triclinic NaTlCo2Cl8 (P-1, no. 2)
functional: r2SCAN+U+rVV10
electron effective mass: 38.00 m_0

cubic BaBi4Cu3O12 (Im-3, no. 204)
functional: r2SCAN+U
V_zz(Ba): 0.00 ×10²¹ V/m²
V_zz(Bi): -1.92 ×10²¹ V/m²
EFG asymmetry parameter η at the Bi site: 0.00
magnitude of the Bi quadrupole coupling constant: 19.6 MHz
highest Bi NQR frequency: 3.26 MHz
V_zz(Cu): -7.42 ×10²¹ V/m²

rhombohedral Ag6TiF12 (R-3, no. 148)
functional: r2SCAN meta-GGA
magnetic moment: 0.1 μB/atom

tetragonal Sc2Cu2In (P4/mbm, no. 127)
functional: r2SCAN meta-GGA
5p-projected electron count per In site in the occupied bands: 2.8
mean energy of the filled indium 5p states measured from the Fermi level: -2.46 eV

hexagonal Cs3Cr2I9 (P6_3/mmc, no. 194)
functional: r2SCAN+U+rVV10
magnetic moment: 0.0 μB/atom

orthorhombic Ba2ScAlTe5 (Cmc2_1, no. 36), T/K = 300
functional: r2SCAN+rVV10
median heat-carrier MFP: 19 nm
median v_g of heat-carrying phonons: 1.5 km/s
median τ of heat-carrying phonons: 11 ps

SnS on InSe
functional: r2SCAN+rVV10
interface binding energy: 15.2 meV Å⁻²
interlayer distance: 3.39 Å
interlayer dipole step: -0.0324 eV

monoclinic Ga2Si2O7 (C2/c, no. 15), temperature: 300, grain: 20
functional: HSE06 hybrid DFT
isotopically pure mean κ_L at 300 K (HSE06, BTE): 13.30 W/(m·K)
relative contribution of four-phonon processes to the scattering of heat-carrying modes at 300 K, from the Boltzmann transport equation with HSE06: 8.8 %
Λ_50 at 300 K (phonon BTE, HSE06): 118.7 nm

NdZn(100) (Pm-3m) on TiN(100) (Fm-3m)
functional: r2SCAN+rVV10
work of separation W_sep: 1.60 J/m²
shortest interatomic distance across the interface: 2.52 Å
contact potential: 0.0823 eV

ilmenite NaSbO3, spin polarization neglected
functional: r2SCAN meta-GGA
bulk modulus B_0: 85 GPa

monoclinic NaVO2(IO3)2·H2O (P2_1, no. 4)
functional: HSE06 hybrid DFT
calculated energy band gap: 4.4 eV

monoclinic Sc2HBr3 (C2/m, no. 12)
functional: r2SCAN+rVV10
spontaneous magnetization: 0.083 T
spin polarization at the Fermi level: 99 %